Computed values

Ru₃MnCu₃CaO₁₂ (R-3) was studied in r2SCAN+U, where its Ru NQR frequency ν_NQR (highest line) equals 8.86 MHz.

Within r2SCAN+U, Co₄Ag₃SrO₁₂ (Im-3) is found to have a Co NQR frequency ν_NQR (highest line) of 22.8 MHz, a V_zz at the O nucleus of -13.5 ×10²¹ V/m², an O-site field-gradient asymmetry parameter of 0.13, an O quadrupolar coupling constant C_Q (absolute value) of 8.37 MHz and an O NQR frequency ν_NQR (highest line) of 2.50 MHz.

Ba2MnReO6 (Fm-3m) was studied in r2SCAN+U, where its O NQR frequency ν_NQR (highest line) equals 0.621 MHz.

Within r2SCAN, CeRb₂TeO₆ (Fm-3m) is found to have an O NQR frequency ν_NQR (highest line) of 2.17 MHz.

Ba2DySbO6 (Fm-3m) was studied in r2SCAN, where its O NQR frequency ν_NQR (highest line) equals 1.20 MHz.

Within r2SCAN, γ-Ag2WO4 (Fd-3m) is found to have an O NQR frequency ν_NQR (highest line) of 0.454 MHz.

Within r2SCAN, CoCaLiH₆ (F-43m) is found to have a H NQR frequency ν_NQR (highest line) of 0.057 MHz.

(NH4)2NaFeF6 (Fm-3m) was studied in r2SCAN+U, where its H NQR frequency ν_NQR (highest line) equals 0.169 MHz, its V_zz at the F nucleus equals 5.95 ×10²¹ V/m² and its F-site field-gradient asymmetry parameter equals 0.00.